Computed values

| Crystal | experiment | Functional | Remark | Result |
|---|---|---|---|---|
| BeAl₂O₄ (100)/TiO₂ (101) [P4₂/mnm] heterointerface | - | r2SCAN+rVV10 with HSE06 band edges | - | VBO (BeAl₂O₄ relative to TiO₂) -0.713 eV; CBO (BeAl₂O₄ relative to TiO₂) 4.32 eV |
| KNiF₃ (100)/LiCoO₂ (10-14) heterointerface | - | r2SCAN+rVV10 with HSE06 band edges | - | VBO (KNiF₃ relative to LiCoO₂) -1.53 eV; CBO (KNiF₃ relative to LiCoO₂) 0.47 eV |
| InAs (110)/InGaAs₂ (112) [zincblende (110)] heterointerface, fit 2 | - | r2SCAN+rVV10 with dielectric-dependent hybrid r2SCAN band edges | not checked against measurements | VBO (InAs relative to InGaAs₂) -0.02 eV; CBO (InAs relative to InGaAs₂) -0.32 eV |
| AlInP₂ (112) [zincblende (110)]/SrCN₂ (01-12) heterointerface | - | r2SCAN+rVV10 with HSE06 band edges | - | VBO (AlInP₂ relative to SrCN₂) 2.13 eV; CBO (AlInP₂ relative to SrCN₂) -0.09 eV |
| Sb₂Se₃ (100)/Sb₂S₃ (100) heterointerface | - | r2SCAN+rVV10 with HSE06 band edges | - | VBO (Sb₂Se₃ relative to Sb₂S₃) 0.24 eV; CBO (Sb₂Se₃ relative to Sb₂S₃) -0.20 eV |
| GaSe (0001) [P6₃/mmc]/Si (111) heterointerface, fit 2 | the interface of Si with GaSe: valence band offset = 0.74 eV (in size, amorphous Si on cleaved GaSe, photoemission), conduction band offset = 0.2 eV (GaSe's edge is the higher, amorphous Si on cleaved GaSe, photoemission) | r2SCAN+rVV10 with HSE06 band edges | - | VBO (GaSe relative to Si) -0.512 eV; CBO (GaSe relative to Si) 0.166 eV |
| InN (10-10)/Ag₂ZnSnS₄ (001) heterointerface | - | r2SCAN+rVV10 with HSE06 band edges | - | VBO (InN relative to Ag₂ZnSnS₄) -0.202 eV; CBO (InN relative to Ag₂ZnSnS₄) -0.842 eV |
| KTaO₃ (110)/HoNiSb (110) heterointerface | - | r2SCAN+rVV10 with HSE06 band edges | 4f levels left out | VBO (KTaO₃ relative to HoNiSb) -3.69 eV; CBO (KTaO₃ relative to HoNiSb) -0.670 eV |